First-principles data

When MgZnTi2O6 (R3) (at 300 K) is calculated with DFT (r2SCAN), the lattice thermal conductivity (a) is 6.7 W/(m K), the lattice thermal conductivity (b) is 6.7 W/(m K) and the lattice thermal conductivity (c) is 6.0 W/(m K).